Calculated properties

Compound  Space group  Case  Functional  Result  measured
ordered Ta1.8Nb0.2O5  I-4  -  DFT (r2SCAN)  number of electrons in occupied 5d states per Ta atom 2.3; centroid of the occupied Ta 5d PDOS (E_VBM = 0) -3.73 eV; number of electrons in occupied 4d states per Nb atom 2.6; centroid of the occupied Nb 4d PDOS (E_VBM = 0) -3.33 eV; number of electrons in occupied 2p states per O atom 4.9; centroid of the occupied O 2p PDOS (E_VBM = 0) -2.41 eV  -
K3CeU3S8  R-3m  -  r2SCAN+rVV10  μ_0M_s 0.24 T; Fermi-level spin polarization 100 %  -
Ni5Si  Cmmm  -  DFT (r2SCAN)  cell length a 3.508 Å; b 10.26 Å; unit-cell parameter c 3.485 Å; mass per unit volume 8.517 g/cm3; average nearest-neighbor distance 2.422 Å  -
Rb2CdZrO4  I-4  in the unit cell of K2CdZrO4  DFT (PBEsol)  wavenumber of the lowest-lying optical phonon at the Brillouin zone centre (negative if imaginary) 72.92 cm-1  -
SiO2  Cc  Si 2p core level, reference: silicon, in space group 227  DFT (r2SCAN)  VBM-referenced binding energy (BE) 100.14 eV; core-level shift (CLS) 1.35 eV; initial-state contribution to the core-level shift -1.56 eV; BE shift due to core-hole screening 2.91 eV  -
Sr4Pt9Al13  P-6m2  -  DFT (r2SCAN)  Sr 4d contribution to N(E_F) in states per eV per Sr atom 0.46; Pt 5d contribution to N(E_F) in states per eV per Pt atom 0.21; Al 3p contribution to N(E_F) in states per eV per Al atom 0.39  -
In2Se3-tet/MoTe2 heterobilayer  -  -  HSE06 with r2SCAN's spin-orbit shift  theoretical E_g(MoTe2) 1.37 eV; theoretical E_g(In2Se3-tet) 1.50 eV  -
AlAs(110) (F-43m) deposited on V2MoO8(010) (Cmm2)  -  -  r2SCAN+rVV10  closest atomic contact across the interface 1.79 Å  -
(10-11)-oriented hexagonal BaAl2O4 surface  P6_3  top layer O, then 2 O, from the bulk band edges  hybrid DFT (HSE06)  conduction band minimum below the vacuum level 1.09 eV  -
La2TiVO6  P2_1/c  T = 300 K  r2SCAN+U  lattice contribution to the thermal conductivity along a within one grain of size 100 nm 3.0 W/mK; phonon thermal conductivity in the b direction inside one 100 nm grain 2.6 W/mK; lattice thermal conductivity along the c axis within a single 100 nm grain 3.1 W/mK  -
ordered La2YSn0.5Si0.5C  I4/mmm  -  LAK  DOS near E_F (about ±0.4 eV) 0.501 states/eV per atom  -
K2NiF4-type Ba2SnO4  -  -  DFT (r2SCAN)  wavenumber of the lowest-lying optical phonon at the Brillouin zone centre (negative if imaginary) 90.73 cm-1  -
A-site-ordered perovskite YCu3Mn4O12  Im-3  -  r2SCAN+U  highest nuclear quadrupole resonance frequency of oxygen 1.37 MHz  -
KHg  P-1  -  DFT (r2SCAN)  bandgap calculated with spin–orbit coupling (SOC) 0.00 eV  band gap = 0 eV (a metal, no gap)
ordered Mg0.5Cd0.5Se  Cm  -  DD-r2SCANH  theoretical energy band gap 3.12 eV  -
SrGa4O7  Pmn2_1  neutral Sr_{i}, relative to the pure elements, supercell of 48 atoms  DFT (PBEsol)  formation energy -0.35 eV  -
Cu2C4N2H4SI2  P-1  -  hybrid DFT (HSE06)  theoretical energy band gap 1.98 eV  -
LaPt2Au4  I4/mmm  -  DFT (r2SCAN)  imaginary part of the interband dielectric function at 3 eV 12; imaginary part of the interband dielectric function at 5 eV 7.1  -
Sc2Zn3Ga4  Cmce  -  DFT (r2SCAN)  main component V_zz of the EFG tensor at Sc 2.69 ×10²¹ V/m²; η of the EFG at Sc 0.10; absolute value of eQV_zz/h at the scandium nucleus 14.3 MHz; highest nuclear quadrupole resonance frequency of scandium 3.06 MHz  -
AlTi7N8  Fm-3m  -  DFT (r2SCAN)  Al 3p contribution to N(E_F) in states per eV per Al atom 0.004; Ti 3d contribution to N(E_F) in states per eV per Ti atom 0.81; N 2p contribution to N(E_F) in states per eV per N atom 0.11  -
Fe2C  Pnnm  -  DFT (PBEsol)  ħω_p (majority spin) 3.4 eV; Fermi-level DOS of majority-spin electrons 0.20 per eV per atom; e–ph coupling parameter λ_maj of majority-spin electrons 0.30; majority-spin transport electron-phonon coupling constant 0.32; ħω_p (minority spin) 3.2 eV; N(E_F) for minority spin 0.58 per eV per atom  -
AgGe2AsSe6  C2/c  T = 300 K  r2SCAN+rVV10  size of cubic forces relative to harmonic forces in per cent for classical thermal motion 18; % of heat-carrying phonon scattering from 4ph processes 27; percentage of lattice thermal conductivity from wave-like tunnelling 39  -
LiZrCu4  F-43m  -  BLYP  wavenumber of the lowest-lying optical phonon at the Brillouin zone centre (negative if imaginary) 105.2 cm-1  -
Bi3SbSe6  Pm  -  HSE06+D3(BJ)  theoretical energy band gap 0.72 eV  -